Computed values

At the r²SCAN+rVV10, harmonic, at constant volume level, O4Sr2Ta (I4/mmm, No. 139) shows a harmonic phonon specific heat Cph at 298 K using the r2SCAN functional of 146.3 J/(mol K). According to r²SCAN+rVV10, harmonic, at constant volume, TmAgTe2 (P3m1) (element: Te) has a harmonic phonon specific heat Cph at 298 K using the r2SCAN functional of 97.6 J/(mol K).